DFT results

We ran PET-OMat-S (machine-learned potential) on Ir3Sn2Pb (space group R32) and found that its conventional cell volume (hexagonal axes, Z = 6) is 738.0 Å³.
When hexagonal AgBaSb (space group No. 187) is calculated with r2SCAN+rVV10, the conventional cell volume (Z = 3) is 281.2 Å³.
When MgZn2S2Se (space group P3m1) is calculated with PBE, the conventional cell volume is 133.6 Å³ and the number of formula units Z is 1.
When hexagonal NbC (space group No. 194) is calculated with r²SCAN, the conventional cell volume (Z = 4) is 92.08 Å³ and the volume per atom is 11.51 Å³.